First-principles data

| compound | space group | theory | result |
|---|---|---|---|
| InVSbO₆ | C2/c, #15 | r2SCAN+U shifted to the HSE06 gap | optical absorption edge at 1 μm⁻¹ (direct transitions only) 2.77 eV; calculated absorption onset relative to the band gap 0.10 eV; optical absorption edge at 10 μm⁻¹ (direct transitions only) 2.93 eV; direct absorption coefficient at 589 nm 0.00 per μm; maximum theoretical PV efficiency for a 0.5-micrometer-thick absorber (direct absorption only) 6.2 % |
| Na2UO4 | Cmmm | r2SCAN shifted to the HSE06 gap | optical absorption edge at 1 μm⁻¹ (direct transitions only) 4.70 eV; calculated absorption onset relative to the band gap 0.69 eV; optical absorption edge at 10 μm⁻¹ (direct transitions only) 4.90 eV; direct absorption coefficient at 589 nm 0.00 per μm; maximum theoretical PV efficiency for a 0.5-micrometer-thick absorber (direct absorption only) 0.0 % |
| CaInF5 | Immm | r2SCAN shifted to the HSE06 gap | optical absorption edge at 1 μm⁻¹ (direct transitions only) 7.79 eV; calculated absorption onset relative to the band gap 0.43 eV; optical absorption edge at 10 μm⁻¹ (direct transitions only) 8.42 eV; direct absorption coefficient at 589 nm 0.00 per μm; maximum theoretical PV efficiency for a 0.5-micrometer-thick absorber (direct absorption only) 0.0 % |
| Cs3TcH8 | I-42m | r2SCAN shifted to the HSE06 gap | optical absorption edge at 1 μm⁻¹ (direct transitions only) 3.42 eV; calculated absorption onset relative to the band gap 0.25 eV; optical absorption edge at 10 μm⁻¹ (direct transitions only) 5.67 eV; direct absorption coefficient at 589 nm 0.00 per μm; maximum theoretical PV efficiency for a 0.5-micrometer-thick absorber (direct absorption only) 1.5 % |
| CaVF₅ | P2₁/c, #14 | r2SCAN+U shifted to the HSE06 gap | optical absorption edge at 1 μm⁻¹ (direct transitions only) 5.86 eV; calculated absorption onset relative to the band gap 2.08 eV; optical absorption edge at 10 μm⁻¹ (direct transitions only) 7.16 eV; direct absorption coefficient at 589 nm 0.00 per μm; maximum theoretical PV efficiency for a 0.5-micrometer-thick absorber (direct absorption only) 0.1 % |
| AgCdBr₃ | P2₁/m, #11 | r2SCAN+rVV10 shifted to the HSE06 gap | optical absorption edge at 1 μm⁻¹ (direct transitions only) 3.41 eV; calculated absorption onset relative to the band gap 0.72 eV; optical absorption edge at 10 μm⁻¹ (direct transitions only) 4.14 eV; direct absorption coefficient at 589 nm 0.00 per μm; maximum theoretical PV efficiency for a 0.5-micrometer-thick absorber (direct absorption only) 2.7 % |
| Ca10O(PO4)6 | P-6 | r2SCAN shifted to the HSE06 gap | optical absorption edge at 1 μm⁻¹ (direct transitions only) 4.47 eV; calculated absorption onset relative to the band gap 0.04 eV; optical absorption edge at 10 μm⁻¹ (direct transitions only) 7.92 eV; direct absorption coefficient at 589 nm 0.00 per μm; maximum theoretical PV efficiency for a 0.5-micrometer-thick absorber (direct absorption only) 0.0 % |
| Cs₂KIn₃F₁₂ | R3̄m, #166 | r2SCAN shifted to the HSE06 gap | optical absorption edge at 1 μm⁻¹ (direct transitions only) 6.98 eV; calculated absorption onset relative to the band gap 0.23 eV; optical absorption edge at 10 μm⁻¹ (direct transitions only) 7.74 eV; direct absorption coefficient at 589 nm 0.00 per μm; maximum theoretical PV efficiency for a 0.5-micrometer-thick absorber (direct absorption only) 0.0 % |
| Rb₂CaZn₂O₄ | C2/m, #12 | r2SCAN shifted to the HSE06 gap | optical absorption edge at 1 μm⁻¹ (direct transitions only) 3.62 eV; calculated absorption onset relative to the band gap 0.03 eV; optical absorption edge at 10 μm⁻¹ (direct transitions only) 4.68 eV; direct absorption coefficient at 589 nm 0.00 per μm; maximum theoretical PV efficiency for a 0.5-micrometer-thick absorber (direct absorption only) 0.8 % |
| Li₃Sc₂VO₆ | P1̄, #2 | r2SCAN+U shifted to the HSE06 gap | optical absorption edge at 1 μm⁻¹ (direct transitions only) 4.21 eV; calculated absorption onset relative to the band gap 1.29 eV; optical absorption edge at 10 μm⁻¹ (direct transitions only) 5.54 eV; direct absorption coefficient at 589 nm 0.00 per μm; maximum theoretical PV efficiency for a 0.5-micrometer-thick absorber (direct absorption only) 0.6 % |
| CsNaHfBr6 | P-31c | r2SCAN+rVV10 shifted to the HSE06 gap | optical absorption edge at 1 μm⁻¹ (direct transitions only) 4.75 eV; calculated absorption onset relative to the band gap 0.03 eV; optical absorption edge at 10 μm⁻¹ (direct transitions only) 4.84 eV; direct absorption coefficient at 589 nm 0.00 per μm; maximum theoretical PV efficiency for a 0.5-micrometer-thick absorber (direct absorption only) 0.0 % |
| SrCaLaSbO6 | Pc | r2SCAN shifted to the HSE06 gap | optical absorption edge at 1 μm⁻¹ (direct transitions only) 6.06 eV; calculated absorption onset relative to the band gap 0.34 eV; optical absorption edge at 10 μm⁻¹ (direct transitions only) 6.31 eV; direct absorption coefficient at 589 nm 0.00 per μm; maximum theoretical PV efficiency for a 0.5-micrometer-thick absorber (direct absorption only) 0.0 % |
| Li2NpBr6 | P-31c | r2SCAN+rVV10 shifted to the HSE06 gap | optical absorption edge at 1 μm⁻¹ (direct transitions only) 3.25 eV; calculated absorption onset relative to the band gap 0.10 eV; optical absorption edge at 10 μm⁻¹ (direct transitions only) 3.98 eV; direct absorption coefficient at 589 nm 0.00 per μm; maximum theoretical PV efficiency for a 0.5-micrometer-thick absorber (direct absorption only) 1.4 % |
| Na₃VOS₃ | Pnma, #62 | r2SCAN shifted to the HSE06 gap | optical absorption edge at 1 μm⁻¹ (direct transitions only) 2.96 eV; calculated absorption onset relative to the band gap 0.11 eV; optical absorption edge at 10 μm⁻¹ (direct transitions only) 3.05 eV; direct absorption coefficient at 589 nm 0.00 per μm; maximum theoretical PV efficiency for a 0.5-micrometer-thick absorber (direct absorption only) 4.8 % |
| ordered K₀.₈Na₀.₂Cl | R3̄m, #166 | r2SCAN+rVV10 shifted to the HSE06 gap | optical absorption edge at 1 μm⁻¹ (direct transitions only) 6.55 eV; calculated absorption onset relative to the band gap 0.04 eV; optical absorption edge at 10 μm⁻¹ (direct transitions only) 7.28 eV; direct absorption coefficient at 589 nm 0.00 per μm; maximum theoretical PV efficiency for a 0.5-micrometer-thick absorber (direct absorption only) 0.0 % |
| SrHf₄(PO₄)₆ | R3̄, #148 | r2SCAN shifted to the HSE06 gap | optical absorption edge at 1 μm⁻¹ (direct transitions only) 7.09 eV; calculated absorption onset relative to the band gap 0.03 eV; optical absorption edge at 10 μm⁻¹ (direct transitions only) 7.33 eV; direct absorption coefficient at 589 nm 0.00 per μm; maximum theoretical PV efficiency for a 0.5-micrometer-thick absorber (direct absorption only) 0.0 % |
| C₄H₁₀N₁₀O₈P₂Zn₃ | C2/c, #15 | r2SCAN+rVV10 shifted to the HSE06 gap | optical absorption edge at 1 μm⁻¹ (direct transitions only) 5.89 eV; calculated absorption onset relative to the band gap 0.36 eV; optical absorption edge at 10 μm⁻¹ (direct transitions only) 5.96 eV; direct absorption coefficient at 589 nm 0.00 per μm; maximum theoretical PV efficiency for a 0.5-micrometer-thick absorber (direct absorption only) 0.0 % |
| Cd(C₄H₃N₂Cl)₂(SCN)₂ | P1̄, #2 | r2SCAN+rVV10 shifted to the HSE06 gap | optical absorption edge at 1 μm⁻¹ (direct transitions only) 3.69 eV; calculated absorption onset relative to the band gap 0.20 eV; optical absorption edge at 10 μm⁻¹ (direct transitions only) 4.56 eV; direct absorption coefficient at 589 nm 0.00 per μm; maximum theoretical PV efficiency for a 0.5-micrometer-thick absorber (direct absorption only) 0.8 % |
| Bi₆PuO₁₂ | R3̄, #148 | r2SCAN shifted to the HSE06 gap with spin–orbit coupling | optical absorption edge at 1 μm⁻¹ (direct transitions only) 3.95 eV; calculated absorption onset relative to the band gap 0.98 eV; optical absorption edge at 10 μm⁻¹ (direct transitions only) 4.37 eV; direct absorption coefficient at 589 nm 0.00 per μm; maximum theoretical PV efficiency for a 0.5-micrometer-thick absorber (direct absorption only) 1.4 % |
| C₁₂H₁₁Cl₂HgNO₃ | P1̄, #2 | r2SCAN+rVV10 shifted to the HSE06 gap | optical absorption edge at 1 μm⁻¹ (direct transitions only) 3.45 eV; calculated absorption onset relative to the band gap 0.00 eV; direct absorption coefficient at 589 nm 0.00 per μm; maximum theoretical PV efficiency for a 0.5-micrometer-thick absorber (direct absorption only) 1.4 % |